Zn5Ga12O2N14 (Imm2)
functional: HSEsol
volume: 12.9 Å^3/atom